First-principles data

Crystal & Symmetry & Functional & Remark & Total magnetic moment per atom [Bohr magnetons per atom] \\
\hline
Cu1 Fe8 O16 Zn3 & P-4m2, No. 115 & r2SCAN+U & - & 0.00 \\
Cr2 Rh3 Ru3 Zn4 & Pmmm, No. 47 & SCAN+rVV10 & doubtful & 0.36 \\